DFT results

- RhPdZn6 [P4/mmm]: r²SCAN modulus of rigidity 42.5 GPa, elastic modulus (E) 116 GPa, Poisson coefficient 0.36, volumetric mass density 9.14 g/cc, bulk modulus (K) 140 GPa, universal anisotropy index A^U 2.8
- CdTe(110) (F-43m)/CaTiO3(001) (Pnma): r2SCAN+rVV10 work of separation 0.381 J/m², smallest cross-interface atomic separation 2.25 Å, interface dipole barrier 0.695 eV
- Ca3La5Se8 [R-3m]: r2SCAN+rVV10 EFG tensor eigenvalue Vzz for Ca -0.13 ×10²¹ V/m², EFG asymmetry parameter η at the Ca site 0.72, magnitude of the Ca quadrupole coupling constant 0.129 MHz, highest nuclear quadrupole resonance frequency of calcium 0.026 MHz
- Rb2Pb2S3 [C2/c]: HSE06 computed Eg^dir 2.67 eV, computed Eg^SOC 2.26 eV, computed lowest direct energy gap with spin–orbit effects 2.58 eV
- Li4InAsO6 [C2], Li_In, in the growth that favours it most: r2SCAN with HSE06 band edges ΔEf(q = 0) with the Fermi energy at the VBM 2.77 eV, ΔEf(q = -1) with the Fermi energy at the VBM 2.97 eV, ΔEf(q = -2) with the Fermi energy at the VBM 4.89 eV
- SrCdCl4 [I41/a]: r2SCAN+rVV10 shifted to the HSE06 gap n(0) 1.76, electronic dielectric constant 3.10, refractive index at 589 nm 1.79, zero-frequency electronic birefringence Δn(0) 0.020, double refraction for 589 nm light 0.023, reciprocal dispersive power 40
- calcite lutetium orthoborate: r²SCAN me* (∥ ab) 0.50 m0, electron effective mass along the c axis 0.46 m0
- HgSbI [C2/m]: r2SCAN+rVV10 computed lowest direct energy gap with spin–orbit effects 1.33 eV